Calculated properties

When Ga4Al4Se7S (space group P3m1) is calculated with r2SCAN+D3(BJ), the volume of the conventional unit cell is 389.3 Å³ and the number of formula units Z is 1.
When CuAu2BiIn (space group P3m1) is calculated with DFT (LDA), the unit-cell volume (5 atoms) is 100.7 Å³.
When Sn2Ge2Si9C (space group Cm) is calculated with HISS, the unit cell volume is 561.6 Å³, the number of formula units Z is 2 and the volume per atom is 20.06 Å³.
When Zn7Sn (space group Fm-3m) is calculated with MACE-MPA-0 (machine-learned potential), the cell volume is 544.9 Å³ and the number of atoms in the cell is 32.
When Ba3ScO (space group Pm-3m) is calculated with DFT-HSE06, the conventional cell volume is 177.9 Å³, the number of atoms in the cell is 5 and the volume per atom is 35.58 Å³.
When Cs2LiInCl6 (space group Fm-3m) is calculated with DFT-PBE, the cell volume V (40 atoms) is 1155 Å³.
We ran DFT-HSE06 on MnFeAl2 (space group Fm-3m) and found that its unit cell volume (Z = 4) is 226.2 Å³.
We ran DFT-PBEsol on Sc2ZrO5 (space group Cmc21) and found that its volume of the conventional unit cell is 426.6 Å³ and its number of atoms in the cell is 32.